{"compound": "BaSc2Te4", "space_group": "Pnma", "method": "r2SCAN+rVV10", "unit cell volume (Z = 4) [Å³]": 891.8, "volume per atom [Å³]": 31.85}
{"compound": "Co5Rh", "space_group": "P-62m", "method": "HSE06", "remark": "doubtful: it relaxed to a cell whose proportions differ from the given one's by over 8%", "unit-cell volume [Å³]": 72.35, "number of atoms in the cell": 6}